Calculated properties

ordered Mg0.75Hg0.25Te (space group No. 215) (temp. 300 K) was studied in r²SCAN+rVV10, where its median heat-carrier MFP equals 20 nm, its v_median of heat-carrying phonons equals 1.5 km/s and its median τ of heat-carrying phonons equals 14 ps.
Hf3Ni3As4 (space group I-43d) (at 600 K) was studied in r²SCAN, where its median heat-carrier MFP equals 25 nm, its v_median of heat-carrying phonons equals 2.4 km/s and its median τ of heat-carrying phonons equals 11 ps.
Within r²SCAN, TaFeRuGa intermetallic (space group No. 216) (temp. 300 K) is found to have a median heat-carrier MFP of 44 nm, a v_median of heat-carrying phonons of 2.8 km/s and a median τ of heat-carrying phonons of 16 ps.
Within r²SCAN, monoclinic SrBiO3 (temp. 300 K) is found to have a median heat-carrier MFP of 16 nm, a v_median of heat-carrying phonons of 2.3 km/s and a median τ of heat-carrying phonons of 6.1 ps.
Within r²SCAN+rVV10, cadmium indium selenide (space group No. 121) (temp. 600 K) is found to have a median heat-carrier MFP of 22 nm, a v_median of heat-carrying phonons of 1.6 km/s and a median τ of heat-carrying phonons of 13 ps.
colquiriite-type LiCaNiF6 (temp. 300 K) was studied in r²SCAN+U, where its median heat-carrier MFP equals 17 nm, its v_median of heat-carrying phonons equals 2.9 km/s and its median τ of heat-carrying phonons equals 5.4 ps.
Within r²SCAN, gallium rhodium sulfide (GaRhS3) (space group No. 62) (temp. 300 K) is found to have a median heat-carrier MFP of 100 nm, a v_median of heat-carrying phonons of 2.4 km/s and a median τ of heat-carrying phonons of 39 ps.
Within r²SCAN, AgZnGaS3 (space group Cm) (at 600 K) is found to have a median heat-carrier MFP of 31 nm, a v_median of heat-carrying phonons of 2.2 km/s and a median τ of heat-carrying phonons of 14 ps.